Simulation summary

Crystal & Symmetry & Method & Result \\
\hline
LaZnAl & Imma & r²SCAN & ħω_p 4.65 eV; RMS Fermi velocity 5.72 ×10⁵ m/s; ρ_0λ product 14.2 ×10⁻¹⁶ Ω m²; lowest plasma frequency ω_p 4.42 eV; maximum Drude plasma frequency 4.85 eV; product of resistivity and electron mean free path along the most favourable axis 12.8 ×10⁻¹⁶ Ω m² \\
tetragonal CaNiGeH & P4/nmm, #129 & r²SCAN & ħω_p 4.32 eV; RMS Fermi velocity 5.88 ×10⁵ m/s; ρ_0λ product 15.6 ×10⁻¹⁶ Ω m²; lowest plasma frequency ω_p 1.27 eV; maximum Drude plasma frequency 5.22 eV; product of resistivity and electron mean free path along the most favourable axis 10.8 ×10⁻¹⁶ Ω m² \\
orthorhombic BaPdSn4 & Cmcm, #63 & r²SCAN & ħω_p 4.54 eV; RMS Fermi velocity 6.53 ×10⁵ m/s; ρ_0λ product 16.8 ×10⁻¹⁶ Ω m²; lowest plasma frequency ω_p 4.31 eV; maximum Drude plasma frequency 4.66 eV; product of resistivity and electron mean free path along the most favourable axis 15.9 ×10⁻¹⁶ Ω m² \\
trigonal TiMoAs2 & P-3m1, #164 & r²SCAN & ħω_p 3.05 eV; RMS Fermi velocity 3.60 ×10⁵ m/s; ρ_0λ product 20.0 ×10⁻¹⁶ Ω m²; lowest plasma frequency ω_p 2.84 eV; maximum Drude plasma frequency 3.16 eV; product of resistivity and electron mean free path along the most favourable axis 18.8 ×10⁻¹⁶ Ω m² \\
orthorhombic MoIr2 & Pnma, #62 & r²SCAN & ħω_p 3.80 eV; RMS Fermi velocity 4.53 ×10⁵ m/s; ρ_0λ product 18.0 ×10⁻¹⁶ Ω m²; lowest plasma frequency ω_p 3.31 eV; maximum Drude plasma frequency 4.44 eV; product of resistivity and electron mean free path along the most favourable axis 13.4 ×10⁻¹⁶ Ω m² \\
monoclinic Ti3MoB4 & Pm, #6 & r²SCAN & ħω_p 3.58 eV; RMS Fermi velocity 3.57 ×10⁵ m/s; ρ_0λ product 14.9 ×10⁻¹⁶ Ω m²; lowest plasma frequency ω_p 2.59 eV; maximum Drude plasma frequency 4.81 eV; product of resistivity and electron mean free path along the most favourable axis 8.58 ×10⁻¹⁶ Ω m² \\
cubic MgHfAuZn & F-43m, #216 & r²SCAN & ħω_p 5.40 eV; RMS Fermi velocity 7.51 ×10⁵ m/s; ρ_0λ product 13.0 ×10⁻¹⁶ Ω m² \\
monoclinic Ba5LaPd4 & C2/m, #12 & r²SCAN & ħω_p 2.38 eV; RMS Fermi velocity 3.95 ×10⁵ m/s; ρ_0λ product 36.3 ×10⁻¹⁶ Ω m²; lowest plasma frequency ω_p 2.31 eV; maximum Drude plasma frequency 2.46 eV; product of resistivity and electron mean free path along the most favourable axis 33.6 ×10⁻¹⁶ Ω m² \\
double perovskite Sr2FeIrO6 & P2_1/c, #14 & r2SCAN+U & ħω_p 2.51 eV; RMS Fermi velocity 3.62 ×10⁵ m/s; ρ_0λ product 29.7 ×10⁻¹⁶ Ω m²; lowest plasma frequency ω_p 2.48 eV; maximum Drude plasma frequency 2.55 eV; product of resistivity and electron mean free path along the most favourable axis 29.0 ×10⁻¹⁶ Ω m² \\
rhombohedral Y8NSe3S4 & R-3m, #166 & r²SCAN & ħω_p 3.06 eV; RMS Fermi velocity 4.67 ×10⁵ m/s; ρ_0λ product 26.6 ×10⁻¹⁶ Ω m²; lowest plasma frequency ω_p 3.01 eV; maximum Drude plasma frequency 3.17 eV; product of resistivity and electron mean free path along the most favourable axis 25.6 ×10⁻¹⁶ Ω m² \\
orthorhombic Ru3Rh & Pmm2, #25 & r²SCAN & ħω_p 7.51 eV; RMS Fermi velocity 5.83 ×10⁵ m/s; ρ_0λ product 5.37 ×10⁻¹⁶ Ω m²; lowest plasma frequency ω_p 7.28 eV; maximum Drude plasma frequency 7.85 eV; product of resistivity and electron mean free path along the most favourable axis 5.00 ×10⁻¹⁶ Ω m² \\
orthorhombic Y5PtIn2 & Pbam, #55 & r²SCAN & ħω_p 1.97 eV; RMS Fermi velocity 2.36 ×10⁵ m/s; ρ_0λ product 31.8 ×10⁻¹⁶ Ω m²; lowest plasma frequency ω_p 1.44 eV; maximum Drude plasma frequency 2.33 eV; product of resistivity and electron mean free path along the most favourable axis 24.2 ×10⁻¹⁶ Ω m² \\
tetragonal Pd5In2Sb & I4/mmm, #139 & r²SCAN & ħω_p 5.59 eV; RMS Fermi velocity 6.86 ×10⁵ m/s; ρ_0λ product 11.4 ×10⁻¹⁶ Ω m²; lowest plasma frequency ω_p 4.61 eV; maximum Drude plasma frequency 6.02 eV; product of resistivity and electron mean free path along the most favourable axis 10.2 ×10⁻¹⁶ Ω m² \\
orthorhombic La3Sn2O & Pnma, #62 & r²SCAN & ħω_p 2.04 eV; RMS Fermi velocity 3.69 ×10⁵ m/s; ρ_0λ product 45.8 ×10⁻¹⁶ Ω m²; lowest plasma frequency ω_p 0.60 eV; maximum Drude plasma frequency 3.21 eV; product of resistivity and electron mean free path along the most favourable axis 18.9 ×10⁻¹⁶ Ω m² \\
inverse perovskite Yb3PbO & - & r²SCAN & ħω_p 1.06 eV; RMS Fermi velocity 2.26 ×10⁵ m/s; ρ_0λ product 132 ×10⁻¹⁶ Ω m² \\
Sr2AlSnSe5 & Cmc21 & r2SCAN+rVV10 & ħω_p 1.77 eV; RMS Fermi velocity 3.40 ×10⁵ m/s; ρ_0λ product 56.5 ×10⁻¹⁶ Ω m²; lowest plasma frequency ω_p 1.40 eV; maximum Drude plasma frequency 2.15 eV; product of resistivity and electron mean free path along the most favourable axis 38.1 ×10⁻¹⁶ Ω m² \\
Sn2TaNbTe4 & P-6m2 & r2SCAN+rVV10 & ħω_p 3.43 eV; RMS Fermi velocity 4.90 ×10⁵ m/s; ρ_0λ product 25.6 ×10⁻¹⁶ Ω m²; lowest plasma frequency ω_p 1.67 eV; maximum Drude plasma frequency 4.03 eV; product of resistivity and electron mean free path along the most favourable axis 19.8 ×10⁻¹⁶ Ω m² \\
tetragonal Y2HfIr4Ge3 & P-4m2, #115 & r²SCAN & ħω_p 3.04 eV; RMS Fermi velocity 4.04 ×10⁵ m/s; ρ_0λ product 22.3 ×10⁻¹⁶ Ω m²; lowest plasma frequency ω_p 2.42 eV; maximum Drude plasma frequency 3.31 eV; product of resistivity and electron mean free path along the most favourable axis 18.9 ×10⁻¹⁶ Ω m² \\
tetragonal Sc5Pt4Sn & P4/mmm, #123 & r²SCAN & ħω_p 4.89 eV; RMS Fermi velocity 5.49 ×10⁵ m/s; ρ_0λ product 12.8 ×10⁻¹⁶ Ω m²; lowest plasma frequency ω_p 2.41 eV; maximum Drude plasma frequency 5.74 eV; product of resistivity and electron mean free path along the most favourable axis 9.73 ×10⁻¹⁶ Ω m² \\
monoclinic Rb3K2BaBr6 & C2/m, #12 & r2SCAN+rVV10 & ħω_p 1.82 eV; RMS Fermi velocity 4.04 ×10⁵ m/s; ρ_0λ product 66.0 ×10⁻¹⁶ Ω m²; lowest plasma frequency ω_p 1.32 eV; maximum Drude plasma frequency 2.38 eV; product of resistivity and electron mean free path along the most favourable axis 39.6 ×10⁻¹⁶ Ω m² \\
monoclinic Ca3Pt2Ge4 & C2/m, #12 & r²SCAN & ħω_p 3.20 eV; RMS Fermi velocity 4.62 ×10⁵ m/s; ρ_0λ product 23.9 ×10⁻¹⁶ Ω m²; lowest plasma frequency ω_p 2.56 eV; maximum Drude plasma frequency 3.89 eV; product of resistivity and electron mean free path along the most favourable axis 17.5 ×10⁻¹⁶ Ω m² \\
orthorhombic AgTeSe2 & Pmn2_1, #31 & r2SCAN+rVV10 & ħω_p 2.70 eV; RMS Fermi velocity 5.32 ×10⁵ m/s; ρ_0λ product 38.8 ×10⁻¹⁶ Ω m²; lowest plasma frequency ω_p 0.97 eV; maximum Drude plasma frequency 4.36 eV; product of resistivity and electron mean free path along the most favourable axis 15.5 ×10⁻¹⁶ Ω m² \\
orthorhombic ZrMoFe & Amm2, #38 & r²SCAN & ħω_p 1.94 eV; RMS Fermi velocity 1.78 ×10⁵ m/s; ρ_0λ product 25.5 ×10⁻¹⁶ Ω m²; lowest plasma frequency ω_p 1.46 eV; maximum Drude plasma frequency 2.47 eV; product of resistivity and electron mean free path along the most favourable axis 16.0 ×10⁻¹⁶ Ω m² \\
monoclinic Y4RuPt & C2/c, #15 & r²SCAN & ħω_p 2.06 eV; RMS Fermi velocity 2.09 ×10⁵ m/s; ρ_0λ product 27.0 ×10⁻¹⁶ Ω m²; lowest plasma frequency ω_p 1.59 eV; maximum Drude plasma frequency 2.53 eV; product of resistivity and electron mean free path along the most favourable axis 18.9 ×10⁻¹⁶ Ω m² \\
monoclinic Y2CoSi2 & C2/m, #12 & r²SCAN & ħω_p 2.26 eV; RMS Fermi velocity 2.66 ×10⁵ m/s; ρ_0λ product 29.2 ×10⁻¹⁶ Ω m²; lowest plasma frequency ω_p 1.89 eV; maximum Drude plasma frequency 2.46 eV; product of resistivity and electron mean free path along the most favourable axis 24.0 ×10⁻¹⁶ Ω m² \\
monoclinic GaAlSn & P2_1/m, #11 & r²SCAN & ħω_p 8.89 eV; RMS Fermi velocity 12.3 ×10⁵ m/s; ρ_0λ product 8.13 ×10⁻¹⁶ Ω m²; lowest plasma frequency ω_p 7.52 eV; maximum Drude plasma frequency 9.84 eV; product of resistivity and electron mean free path along the most favourable axis 6.62 ×10⁻¹⁶ Ω m² \\
ZrZnGaAl & Pmmm & r²SCAN & ħω_p 5.78 eV; RMS Fermi velocity 9.83 ×10⁵ m/s; ρ_0λ product 15.1 ×10⁻¹⁶ Ω m²; lowest plasma frequency ω_p 5.69 eV; maximum Drude plasma frequency 5.92 eV; product of resistivity and electron mean free path along the most favourable axis 14.6 ×10⁻¹⁶ Ω m² \\
MgZrIrCu & F-43m & r²SCAN & ħω_p 4.69 eV; RMS Fermi velocity 4.64 ×10⁵ m/s; ρ_0λ product 11.7 ×10⁻¹⁶ Ω m² \\
AgBi2PdO6 & R3 & r²SCAN & ħω_p 0.62 eV; RMS Fermi velocity 1.12 ×10⁵ m/s; ρ_0λ product 155 ×10⁻¹⁶ Ω m²; lowest plasma frequency ω_p 0.60 eV; maximum Drude plasma frequency 0.62 eV; product of resistivity and electron mean free path along the most favourable axis 148 ×10⁻¹⁶ Ω m² \\
trigonal WCoP8 & P-31c, #163 & r²SCAN & ħω_p 2.71 eV; RMS Fermi velocity 3.53 ×10⁵ m/s; ρ_0λ product 24.9 ×10⁻¹⁶ Ω m²; lowest plasma frequency ω_p 2.27 eV; maximum Drude plasma frequency 2.90 eV; product of resistivity and electron mean free path along the most favourable axis 21.6 ×10⁻¹⁶ Ω m² \\
Y2MgZn7 & P-4m2 & r²SCAN & ħω_p 5.92 eV; RMS Fermi velocity 6.99 ×10⁵ m/s; ρ_0λ product 10.3 ×10⁻¹⁶ Ω m²; lowest plasma frequency ω_p 5.07 eV; maximum Drude plasma frequency 6.31 eV; product of resistivity and electron mean free path along the most favourable axis 9.02 ×10⁻¹⁶ Ω m² \\
tetragonal NdNi2Ge2 & I4/mmm, #139 & r²SCAN & ħω_p 4.74 eV; RMS Fermi velocity 4.80 ×10⁵ m/s; ρ_0λ product 11.6 ×10⁻¹⁶ Ω m²; lowest plasma frequency ω_p 4.33 eV; maximum Drude plasma frequency 5.48 eV; product of resistivity and electron mean free path along the most favourable axis 9.85 ×10⁻¹⁶ Ω m² \\